r²SCAN0 gives Pb$_3$HgSTe$_3$ (R3m) (remark: doubtful: this method may have relaxed the cell to another structure than the given one) a unit cell volume (hexagonal axes) of 757.4 Å³ and a number of formula units Z of 3.

PET-OMat-S (machine-learned potential) gives Ti$_2$Te (C2/m) a volume of the unit cell (Z = 8) of 496.7 Å³.

GFN1-xTB (tight binding) predicts that NiPtIr$_{12}$ (P$\bar{1}$) has a unit cell volume (14 atoms) of 215.1 Å³.

PET-MAD-S 1.6 (machine-learned potential) predicts that Li$_4$PtPdF$_{12}$ (R$\bar{3}$m) has a conventional cell volume (hexagonal axes, Z = 3) of 705.8 Å³.

r2SCAN predicts that AgCuHfSe$_3$ (Cmcm) has a cell volume V of 496.7 Å³ and a number of formula units Z of 4.

r²SCAN+D3(BJ) gives Y2AlSi2 (C2/m) a unit-cell volume of 200.2 Å³, a number of formula units Z of 2 and a volume per atom of 20.02 Å³.

PET-OMAD-S (machine-learned potential) predicts that Pb2TaSnO6 (P4/mmm) has a volume of the conventional unit cell (Z = 1) of 135.8 Å³.

r2SCAN gives Ti2NiPtSn2 (Pm) a conventional cell volume of 444.2 Å³ and a number of atoms in the cell of 24.

PET-MAD-S 1.6+D3(BJ) (machine-learned potential) gives Al$_3$GaTe$_2$Se$_2$ (Cm) a conventional cell volume of 445.4 Å³ and a number of formula units Z of 2.

PBEsol predicts that KLiSe (P4/nmm) has a unit cell volume of 142.8 Å³ and a number of atoms in the cell of 6.

r²SCAN+U gives Mn2FeSbO6 (R3) a unit cell volume (hexagonal axes, 30 atoms) of 342.0 Å³ and a volume per atom of 11.40 Å³.

PBE gives Mg2Zn4S5Se (P3m1) a volume of the conventional unit cell of 260.4 Å³ and a number of formula units Z of 1.

r2SCAN predicts that La4Ni3PtO10 (P-1) has a volume of the unit cell of 234.9 Å³ and a number of atoms in the cell of 18.

MACE-MPA-0 (machine-learned potential) gives BaBiSe$_3$ (P$\bar{1}$) a cell volume (10 atoms) of 328.8 Å³.

r2SCAN predicts that Na$_2$AuSbS$_4$ (I$\bar{4}$2m) has a unit cell volume (16 atoms) of 421.4 Å³.

PBEsol predicts that In$_4$BSb$_5$ (R3m) has a volume of the conventional unit cell (hexagonal axes) of 937.2 Å³, a number of atoms in the cell of 30 and a volume per atom of 31.24 Å³.

MACE-MPA-0 (machine-learned potential) predicts that PbCdSe$_2$ (P3m1) has a volume of the conventional unit cell (Z = 1) of 140.1 Å³.

MACE-MPA-0 (machine-learned potential) predicts that Hf$_3$FeCo$_2$Pt$_6$ (C2/m) has a conventional cell volume (Z = 2) of 367.1 Å³.

PET-OMat-S (machine-learned potential) predicts that La$_3$Ni$_2$N$_3$SbP (Cmcm) has a cell volume of 689.6 Å³ and a number of atoms in the cell of 40.

CHGNet 0.3.0 (machine-learned potential) predicts that ZB InAs has a volume of the unit cell of 236.9 Å³ and a number of atoms in the cell of 8.

PET-OMAD-S (machine-learned potential) predicts that TiSi (Cmcm) has a volume of the unit cell (Z = 4) of 116.2 Å³ and a volume per atom of 14.53 Å³.

SevenNet-0 (machine-learned potential) gives MnAu$_3$Cd (P2$_1$/m) a cell volume (10 atoms) of 181.1 Å³.

r²SCAN+rVV10 predicts that Na$_2$SnGeP$_2$ (Pmn2$_1$) has a conventional cell volume of 278.3 Å³ and a number of atoms in the cell of 12.

PET-OMAD-S (machine-learned potential) predicts that MoWC (Pmn2$_1$) has a cell volume V (Z = 2) of 73.43 Å³.

r2SCAN predicts that Fe5MnPt6 (Immm) (remark: not the ground state) has a conventional cell volume of 338.9 Å³ and a number of atoms in the cell of 24.

r2SCAN predicts that L21 Ni$_2$NbGa has a unit-cell volume (Z = 4) of 209.0 Å³.

MACE-MPA-0 (machine-learned potential) predicts that fcc Au has a cell volume (4 atoms) of 72.33 Å³.

r2SCAN predicts that Ti$_3$SnO$_8$ (Immm) has a cell volume of 260.2 Å³ and a number of formula units Z of 2.

r²SCAN+SOC gives Sc4AsTe4 (I4/m) a unit cell volume of 484.7 Å³ and a number of formula units Z of 2.

Stillinger-Weber (force field) gives sphalerite-type CdTe a unit cell volume of 275.4 Å³ and a number of atoms in the cell of 8.

r²SCAN+U predicts that SrAlPuO$_6$ (P$\bar{3}$1c) has a unit-cell volume of 252.2 Å³, a number of formula units Z of 2 and a volume per atom of 14.01 Å³.

PBEsol gives In3Ga2Sb5 (C2) a conventional cell volume of 641.5 Å³, a number of formula units Z of 2 and a volume per atom of 32.08 Å³.